Formula	Space group	System	Functional	V/N [A^3/atom]
LaBiO4	C2/c	-1% uniaxial strain along [010]	MACE-MPA-0 (machine-learned potential)	15.2